DFT results

## CaCrP2O7 (space group P-1), (100) surface, ending in O over O
r²SCAN+U results
energy of occupied surface states above the valence band maximum: 0.17 eV
empty surface state depth below EC: 0.25 eV
isotropic surface stress f (tensile positive): 2.0 N/m

## GdB₆ (space group Pm3̄m, cubic)
DFT-r2SCAN results
real part of the dielectric constant at a wavelength of 633 nm: -0.39
absorptive part ε2 of the complex permittivity for 633 nm light: 2.4